First-principles data

According to r²SCAN, orthorhombic calcium hafnate (Pnma) (evaluated at temperature T = 600 K) has a median free path (heat carriers) of 12 nm, a median speed (heat carriers) of 3.0 km/s and a median lifetime (heat carriers) of 3.9 ps.
According to r2SCAN+rVV10, rhombohedral AcHICl (R3m) (evaluated at temperature T = 600 K) has a median free path (heat carriers) of 19 nm, a median speed (heat carriers) of 1.9 km/s and a median lifetime (heat carriers) of 8.2 ps.
According to r2SCAN+U, trigonal Ba<sub>3</sub>Nb<sub>2</sub>MoO<sub>9</sub> (barium niobium molybdenum oxide) (P-3m1) (evaluated at temperature T = 300 K) has a median free path (heat carriers) of 36 nm, a median speed (heat carriers) of 3.1 km/s and a median lifetime (heat carriers) of 11 ps.
According to r²SCAN, orthorhombic NaYSiO<sub>4</sub> (sodium yttrium orthosilicate) (Pnma) (evaluated at temperature T = 600 K) has a median free path (heat carriers) of 12 nm, a median speed (heat carriers) of 3.4 km/s and a median lifetime (heat carriers) of 3.4 ps.
At the r²SCAN level, monoclinic Sr<sub>2</sub>TiIrO<sub>6</sub> (strontium titanium iridium oxide) (C2/m) (evaluated at temperature T = 600 K) shows a median free path (heat carriers) of 2.2 nm, a median speed (heat carriers) of 3.1 km/s and a median lifetime (heat carriers) of 0.92 ps.
At the r²SCAN level, rhombohedral Cu<sub>2</sub>MgCr<sub>4</sub>S<sub>8</sub> (copper magnesium chromium sulfide) (R-3m) (evaluated at temperature T = 600 K) shows a median free path (heat carriers) of 7.9 nm, a median speed (heat carriers) of 3.2 km/s and a median lifetime (heat carriers) of 2.5 ps.
According to r²SCAN, CuPrS2 (P2_1/c) (at T = 300 K) has a median free path (heat carriers) of 26 nm, a median speed (heat carriers) of 2.5 km/s and a median lifetime (heat carriers) of 8.3 ps.
At the r²SCAN level, PKU-5 (Al4B6O15) (at 600 K) shows a median free path (heat carriers) of 30 nm, a median speed (heat carriers) of 4.7 km/s and a median lifetime (heat carriers) of 5.8 ps.
At the r²SCAN level, La2MgSnO6 (P21/c) (at 600 K) shows a median free path (heat carriers) of 31 nm, a median speed (heat carriers) of 3.1 km/s and a median lifetime (heat carriers) of 7.4 ps.
At the r²SCAN level, cubic DyNiSb (dysprosium nickel antimonide) (F-43m) (evaluated at temperature T = 300 K) shows a median free path (heat carriers) of 31 nm, a median speed (heat carriers) of 2.4 km/s and a median lifetime (heat carriers) of 14 ps.
According to r²SCAN, β-calcium pentafluoroaluminate (evaluated at temperature T = 300 K) has a median free path (heat carriers) of 4.5 nm, a median speed (heat carriers) of 2.5 km/s and a median lifetime (heat carriers) of 2.0 ps.
At the r²SCAN level, Co21Ge2B6 (Fm-3m) (at 300 K) shows a median free path (heat carriers) of 50 nm, a median speed (heat carriers) of 2.9 km/s and a median lifetime (heat carriers) of 12 ps.
According to r²SCAN, tetragonal CdO (cadmium(II) oxide) (I4/mcm) (evaluated at temperature T = 300 K) has a median free path (heat carriers) of 66 nm, a median speed (heat carriers) of 2.2 km/s and a median lifetime (heat carriers) of 23 ps.
At the r²SCAN level, cubic Ba<sub>2</sub>IrTaO<sub>6</sub> (barium iridium tantalum oxide) (Fm-3m) (evaluated at temperature T = 600 K) shows a median free path (heat carriers) of 9.5 nm, a median speed (heat carriers) of 2.8 km/s and a median lifetime (heat carriers) of 4.2 ps.
At the r²SCAN level, tetragonal HfZr<sub>3</sub>O<sub>8</sub> (hafnium zirconium oxide) (I-42m) (evaluated at temperature T = 300 K) shows a median free path (heat carriers) of 1.6 nm, a median speed (heat carriers) of 3.5 km/s and a median lifetime (heat carriers) of 0.40 ps.
According to r²SCAN, orthorhombic Al<sub>5</sub>As<sub>3</sub>Se<sub>3</sub> (Pmm2) (evaluated at temperature T = 600 K) has a median free path (heat carriers) of 44 nm, a median speed (heat carriers) of 2.3 km/s and a median lifetime (heat carriers) of 18 ps.